Calculated properties

With SevenNet-l3i5 (machine-learned potential), we obtain for the lanthanum platinum gallium germanide La₂Pt₂GaGe₅ (Amm2, orthorhombic) a unit cell volume (Z = 2) of 413.8 Å³.
Calculations on double perovskite Ca₂MnReO₆ (P2₁/c, monoclinic) with r²SCAN yield a unit cell volume (20 atoms) of 234.0 Å³ and a volume per atom of 11.70 Å³.
Calculations on YTiAl intermetallic (P4/nmm, tetragonal) with HSE yield a unit cell volume (6 atoms) of 136.1 Å³.
With SevenNet-0+D3(BJ) (machine-learned potential), we obtain for Si₂CN₄ (Aea2, orthorhombic) a unit cell volume of 372.4 Å³ and a number of atoms in the cell of 28.
With DFT-LDA, we obtain for the tantalum molybdenum telluride Ta₅MoTe₄ (Cmmm, orthorhombic) a unit cell volume (Z = 2) of 422.8 Å³.
Calculations on Mo4C3Si (Pmm2) with optB88-vdW yield a unit cell volume (Z = 1) of 93.48 Å³ and a volume per atom of 11.69 Å³.
With GGA-PBEsol, we obtain for the iron bismuth oxide FeBiO (R3̄m, rhombohedral) (remark: doubtful: it relaxed to a cell whose proportions differ from the given one's by over 8%) a unit cell volume (hexagonal axes, Z = 6) of 301.5 Å³.
Calculations on O1-NiO₂ with DFT-LDA yield a unit cell volume (3 atoms) of 27.21 Å³.
With r2SCAN+rVV10, we obtain for the sodium indium chloride Na₃InCl₆ (P3̄1c, trigonal) a unit cell volume (20 atoms) of 497.2 Å³.
With HSE, we obtain for the rubidium vanadium chloride RbVCl₃ (P6₃/mmc, hexagonal) a unit cell volume (10 atoms) of 269.1 Å³ and a volume per atom of 26.91 Å³.
Calculations on KCu3S2 (P-3m1) with GGA-PBE yield a unit cell volume (Z = 1) of 148.1 Å³.
Calculations on the copper molybdenum oxide CuMo₂O₇ (P1̄, triclinic) with r²SCAN yield a unit cell volume of 239.0 Å³ and a number of atoms in the cell of 20.
Calculations on the thulium copper antimonide TmCuSb₂ (P4/nmm, tetragonal) with r²SCAN yield a unit cell volume of 177.4 Å³ and a number of formula units Z of 2.
With GGA-PBE, we obtain for V7B6S6 (P-31m) a unit cell volume (Z = 1) of 225.0 Å³.
Calculations on Lu₂Cu₂Pb intermetallic (Cmmm, orthorhombic) with r2SCAN+rVV10 yield a unit cell volume (10 atoms) of 202.1 Å³.
With r²SCAN, we obtain for CdZn4Se3Te2 (Cm) a unit cell volume of 521.3 Å³, a number of formula units Z of 2 and a volume per atom of 26.07 Å³.
Calculations on MgIrAgZn intermetallic (F4̄3m, cubic) with r²SCAN yield a unit cell volume of 241.0 Å³, a number of atoms in the cell of 16 and a volume per atom of 15.06 Å³.
With vdW-DF2, we obtain for the hafnium vanadium tin oxide HfVSn₂O₈ (Immm, orthorhombic) a unit cell volume (24 atoms) of 301.7 Å³.
With r2SCAN+rVV10, we obtain for Pb5Se6 (R-3m) a unit cell volume (hexagonal axes) of 937.2 Å³ and a number of formula units Z of 3.
With r²SCAN, we obtain for the palladium fluoride PdF₄ (I4₁md, tetragonal) a unit cell volume (20 atoms) of 252.2 Å³ and a volume per atom of 12.61 Å³.
With GGA-PBEsol, we obtain for ordered VPtS₃Te₀.₅Se₀.₅ (Cm, monoclinic) a unit cell volume of 449.6 Å³ and a number of atoms in the cell of 24.
With r2SCAN+rVV10, we obtain for Mg₃Zn₃Se₅Te (P3m1, trigonal) a unit cell volume (12 atoms) of 302.3 Å³.
Calculations on the indium gallium aluminum arsenide InGaAlAs₃ (P3m1, trigonal) with PW91 yield a unit cell volume (Z = 1) of 155.8 Å³.
With HSE, we obtain for UPd₄Al intermetallic (F4̄3m, cubic) a unit cell volume of 415.8 Å³ and a number of atoms in the cell of 24.
Calculations on KNaAu2H6 (I-4m2) with r²SCAN yield a unit cell volume of 259.8 Å³ and a number of formula units Z of 2.
Calculations on HgAuTeI (I2₁2₁2₁, orthorhombic) with r2SCAN+rVV10 yield a unit cell volume (Z = 8) of 1100 Å³ and a volume per atom of 34.37 Å³.
With PBE+D3(BJ), we obtain for Ba2LaSbO6 (C2/m) a unit cell volume (20 atoms) of 329.9 Å³ and a volume per atom of 16.50 Å³.
Calculations on Mg₃Zn₃S₄Te₂ (P3m1, trigonal) with HISS yield a unit cell volume (12 atoms) of 289.0 Å³.
With GGA-PBE, we obtain for ordered Ge₂SbBr₀.₅I₀.₅ (Cm, monoclinic) a unit cell volume (16 atoms) of 463.3 Å³ and a volume per atom of 28.96 Å³.
With r2SCAN+U, we obtain for the vanadium oxide V₂O₅ (Fdd2, orthorhombic) a unit cell volume of 1019 Å³, a number of atoms in the cell of 56 and a volume per atom of 18.20 Å³.
With r²SCAN, we obtain for the yttrium cobalt tungsten oxide Y₁₆CoW₇O₄₈ (P1, triclinic) a unit cell volume of 928.8 Å³ and a number of formula units Z of 1.
Calculations on Ba₂CuO₂F (R3̄m, rhombohedral) with GGA-PBEsol yield a unit cell volume (hexagonal axes, 18 atoms) of 379.0 Å³ and a volume per atom of 21.05 Å³.